monoclinic sodium magnesium tin sulfide Na$_{2}$MgSnS$_{4}$ (space group P2/m) | r2SCAN | cell volume: 162.0 Å³ | number of atoms in the cell: 8
rhombohedral CdLaLuSiO$_{6}$ (space group R3) | r2SCAN+D4 | cell volume (hexagonal axes): 355.2 Å³ | number of formula units Z: 3
triclinic Cu$_{2}$TeI$_{3}$Br$_{3}$ (space group P1) | PET-OMat-S+D3(BJ) (machine-learned potential) | unit-cell volume (Z = 1): 275.9 Å³ | volume per atom: 30.65 Å³
rhombohedral uranium hafnium nitride UHf$_{4}$N$_{5}$ (space group R$\bar{3}$m) | r2SCAN | unit-cell volume (hexagonal axes, 30 atoms): 365.4 Å³ | volume per atom: 12.18 Å³